Computed values

We ran r²SCAN+U on Mg2CoNb2O8 (C2/c) and found that its net magnetization is 0.23 μB/atom.
When LiGeSbTe3 (P3m1) is calculated with HSE06, the net magnetization is 0.00 μB/atom.
When CeEuCuTeSe2 (Cmcm) is calculated with r²SCAN+rVV10, the net magnetization is 1.33 μB/atom.
When TiMnSi (Pnma) is calculated with r2SCAN, the net magnetization is 0.00 μB/atom.
When ZrMoGa3 (Cm) is calculated with r2SCAN, the net magnetization is 0.00 μB/atom.
We ran r2SCAN on CuPt2ScO6 (P-1) (remark: the magnetic order is undecided) and found that its net magnetization is 0.01 μB/atom.
We ran r²SCAN+U on SrLa2MnO6 (P-1) and found that its net magnetization is 0.00 μB/atom.
When YAg (Pm-3m) is calculated with r2SCAN, the net magnetization is 0.00 μB/atom.
We ran r²SCAN+U on Ca2MgFe(CO3)4 (P-1) and found that its net magnetization is 0.20 μB/atom.
When Zr3AsSe2 (P-6m2) is calculated with r2SCAN (remark: the magnetic order is undecided), the net magnetization is 0.12 μB/atom.
When MnFeGa2 (P4/mmm) is calculated with r2SCAN, the net magnetization is 0.18 μB/atom.
We ran HSE06 on Li2SrSiO4 (Ama2) and found that its net magnetization is 0.00 μB/atom.